DFT results

When Gd2TeS2 (P-3m1) is calculated with r2SCAN+rVV10, the F_vib including zero-point energy at 50 K is 28 meV/atom, the F_vib including zero-point energy at 100 K is 23 meV/atom, the F_vib including zero-point energy at 200 K is 1 meV/atom, the F_vib including zero-point energy at 298 K is -33 meV/atom, the F_vib including zero-point energy at 600 K is -178 meV/atom and the F_vib including zero-point energy at 1000 K is -430 meV/atom.

We ran DFT-r2SCAN on La3Sb5O12 (I-43m) and found that its F_vib including zero-point energy at 50 K is 53 meV/atom, its F_vib including zero-point energy at 100 K is 50 meV/atom, its F_vib including zero-point energy at 200 K is 37 meV/atom, its F_vib including zero-point energy at 298 K is 15 meV/atom, its F_vib including zero-point energy at 600 K is -91 meV/atom and its F_vib including zero-point energy at 1000 K is -288 meV/atom.

We ran DFT-r2SCAN on tetragonal Zr2Co2In (P4/mbm) and found that its F_vib including zero-point energy at 50 K is 29 meV/atom, its F_vib including zero-point energy at 100 K is 25 meV/atom, its F_vib including zero-point energy at 200 K is 6 meV/atom, its F_vib including zero-point energy at 298 K is -24 meV/atom, its F_vib including zero-point energy at 600 K is -160 meV/atom and its F_vib including zero-point energy at 1000 K is -401 meV/atom.

We ran DFT-r2SCAN on hexagonal Ba3ErRu2O9 (P6_3/mmc) and found that its F_vib including zero-point energy at 50 K is 55 meV/atom, its F_vib including zero-point energy at 100 K is 52 meV/atom, its F_vib including zero-point energy at 200 K is 39 meV/atom, its F_vib including zero-point energy at 298 K is 17 meV/atom, its F_vib including zero-point energy at 600 K is -87 meV/atom and its F_vib including zero-point energy at 1000 K is -282 meV/atom.

When CrHf3Se8 (R-3m) is calculated with r2SCAN+rVV10, the F_vib including zero-point energy at 50 K is 26 meV/atom, the F_vib including zero-point energy at 100 K is 21 meV/atom, the F_vib including zero-point energy at 200 K is -2 meV/atom, the F_vib including zero-point energy at 298 K is -35 meV/atom, the F_vib including zero-point energy at 600 K is -182 meV/atom and the F_vib including zero-point energy at 1000 K is -437 meV/atom.

When monoclinic Sr2Zn(OH)6 (P2_1/c) is calculated with DFT-r2SCAN, the F_vib including zero-point energy at 50 K is 155 meV/atom, the F_vib including zero-point energy at 100 K is 153 meV/atom, the F_vib including zero-point energy at 200 K is 145 meV/atom, the F_vib including zero-point energy at 298 K is 130 meV/atom, the F_vib including zero-point energy at 600 K is 54 meV/atom and the F_vib including zero-point energy at 1000 K is -92 meV/atom.

We ran r2SCAN+rVV10 on monoclinic SrSn3S4 (Pm) and found that its F_vib including zero-point energy at 50 K is 27 meV/atom, its F_vib including zero-point energy at 100 K is 21 meV/atom, its F_vib including zero-point energy at 298 K is -36 meV/atom, its F_vib including zero-point energy at 600 K is -183 meV/atom and its F_vib including zero-point energy at 1000 K is -439 meV/atom.

When orthorhombic Na2AuSb (Cmcm) is calculated with r2SCAN+rVV10, the F_vib including zero-point energy at 50 K is 19 meV/atom, the F_vib including zero-point energy at 100 K is 12 meV/atom, the F_vib including zero-point energy at 200 K is -17 meV/atom, the F_vib including zero-point energy at 298 K is -58 meV/atom, the F_vib including zero-point energy at 600 K is -227 meV/atom and the F_vib including zero-point energy at 1000 K is -511 meV/atom.